[DFT (r2SCAN)] MgAl4O7 in C2/c: linear pressure coefficient of Eg = 41.5 meV/GPa, theoretical band gap volume deformation potential = -5.82 eV, theoretical change in the smallest direct energy gap per unit volumetric strain = -5.82 eV, bulk modulus of elasticity = 140 GPa
[DFT (r2SCAN)] ordered Ta3W1.5Mo0.5 in P21/m: ħω_p = 5.52 eV, root mean square (RMS) electron velocity on the Fermi surface = 4.80 ×10⁵ m/s, bulk resistivity × electron mean free path = 8.55 ×10⁻¹⁶ Ω m², min. plasma freq. = 5.12 eV, ωp,max = 5.85 eV, electrical resistivity times electron mean free path (ρ·λ) for transport along the best axis = 7.95 ×10⁻¹⁶ Ω m²
[r2SCAN+rVV10] tetragonal ZrS(001) on a cubic NiAl(110) substrate: ideal work of separation = 1.10 J/m², shortest interatomic distance across the interface = 2.42 Å, work function difference (film minus the substrate) = -1.56 eV
[r2SCAN+rVV10] amorphous Si–Mg–O–N (34.3 at.% Si, 5.1 at.% Mg, 34.6 at.% O and 26.1 at.% N) (remark: a learned potential made the glass): harmonic heat capacity at 500 K = 0.976 J/g·K, harmonic heat capacity at 600 K = 1.04 J/g·K
[DFT (r2SCAN)] V2Cr4Ge3C3 in C2/c: formation enthalpy = -0.20 eV per atom
[r2SCAN+rVV10] Mg3GeSb4(BF4)4F18 in R3: theoretical density = 3.71 g/cm³, decomposition energy ΔEd (compound minus competing phases) = 30 meV per atom, cohesive energy per atom = 4.64 eV per atom
[DFT (r2SCAN)] Y4ZnSb in F-43m: on-site magnetic moment m_Sb = -0.04 Bohr magnetons
[r2SCAN+rVV10] Mg2Sb3(BF4)4F9 in P3: total magnetic moment per atom = 0.00 Bohr magnetons per atom
[r2SCAN+rVV10] hexagonal CdSe(10-10) on a monoclinic BiSe2(10-1) substrate: shortest interatomic distance across the interface = 2.65 Å
[DFT (PBEsol)] Co3Ge4 in C2/m: density of states N(E) averaged over approximately EF ± 0.4 eV = 0.828 states/eV per atom
[DFT (r2SCAN)] CaLaNS in R3m, evaluated at temperature T = 600 K: κL = 2.5 W/mK, isotopically pure lattice thermal conductivity = 2.5 W/mK, phonon thermal conductivity for a grain size of 100 nm = 2.0 W/mK, phonon thermal diffusivity Dph = 1.3 mm²/s, volumetric specific heat at constant volume = 1.94 MJ/(m³ K), heat-capacity-weighted mean anharmonic linewidth relative to frequency (%) = 5.1
[DFT (r2SCAN)] Mg3Ga7 in C2/m: ħω_p = 7.95 eV, root mean square (RMS) electron velocity on the Fermi surface = 11.4 ×10⁵ m/s, bulk resistivity × electron mean free path = 9.40 ×10⁻¹⁶ Ω m², min. plasma freq. = 7.56 eV, ωp,max = 8.28 eV, electrical resistivity times electron mean free path (ρ·λ) for transport along the best axis = 8.66 ×10⁻¹⁶ Ω m²